First-principles data

We ran r2SCAN+rVV10 on orthorhombic BaBe8As2P4 (Immm, No. 71) and found that its density is 3.52 g cm⁻³, its signed distance to the hull of all other phases (positive above) is 36 meV atom⁻¹, its E_coh is 4.02 eV per atom and its density of states at the Fermi level is 0.04 per eV per atom.